DFT results

r2SCAN meta-GGA run on orthorhombic Fe-Co-Ir compound FeCoIr4 (Cmc2_1) finished: Fe-projected spin moment magnitude from a calculation with spin-orbit coupling = 3.15 μB, Co-projected spin moment magnitude from a calculation with spin-orbit coupling = 1.89 μB
r2SCAN+rVV10 run on Cs2MgPuBr6 (Fm-3m) finished: Pu-projected spin moment magnitude from a calculation with spin-orbit coupling = 5.34 μB, net μ_spin (SOC) = 5.86 μB per formula unit
r2SCAN meta-GGA run on rhombohedral sodium thallium iridium oxide NaTl2IrO6 (R3) finished: Ir-projected spin moment magnitude from a calculation with spin-orbit coupling = 0.75 μB, net μ_spin (SOC) = 1.81 μB per formula unit
r2SCAN+rVV10 run on monoclinic manganese titanium telluride MnTi4Te8 (C2/m) finished: Mn-projected spin moment magnitude from a calculation with spin-orbit coupling = 4.16 μB, Ti-projected spin moment magnitude from a calculation with spin-orbit coupling = 0.38 μB, net μ_spin (SOC) = 2.82 μB per formula unit
r2SCAN meta-GGA run on RaReO4 (I41/a) finished: Re-projected spin moment magnitude from a calculation with spin-orbit coupling = 0.30 μB
r2SCAN meta-GGA run on monoclinic uranium neptunium tantalum nitride U2Np3TaN6 (C2/m) finished: U-projected spin moment magnitude from a calculation with spin-orbit coupling = 0.25 μB, Np-projected spin moment magnitude from a calculation with spin-orbit coupling = 2.67 μB, net μ_spin (SOC) = 10.13 μB per formula unit
r2SCAN meta-GGA run on orthorhombic thallium copper plutonium sulfide TlCuPuS3 (Cmcm) finished: Pu-projected spin moment magnitude from a calculation with spin-orbit coupling = 3.91 μB, net μ_spin (SOC) = 3.86 μB per formula unit
r2SCAN+U+rVV10 run on LiTlFe2Cl8 (C2/m) finished: Fe-projected spin moment magnitude from a calculation with spin-orbit coupling = 3.89 μB, Cl-projected spin moment magnitude from a calculation with spin-orbit coupling = 0.14 μB
r2SCAN meta-GGA run on rhombohedral europium uranium oxide Eu3UO6 (R-3) finished: Eu-projected spin moment magnitude from a calculation with spin-orbit coupling = 6.40 μB, net μ_spin (SOC) = 19.94 μB per formula unit
r2SCAN+U run on FrZnVF6 (Imma) finished: V-projected spin moment magnitude from a calculation with spin-orbit coupling = 1.52 μB
r2SCAN+U run on KNpO3 (Pnma) finished: Np-projected spin moment magnitude from a calculation with spin-orbit coupling = 1.63 μB, net μ_spin (SOC) = 1.88 μB per formula unit
r2SCAN+U run on orthorhombic thallium cerium copper chloride TlCeCu2Cl8 (Cmmm) finished: Cu-projected spin moment magnitude from a calculation with spin-orbit coupling = 0.35 μB
r2SCAN+U run on monoclinic cadmium plutonium oxide CdPu4O12 (C2/m) finished: O-projected spin moment magnitude from a calculation with spin-orbit coupling = 0.10 μB, net μ_spin (SOC) = 9.49 μB per formula unit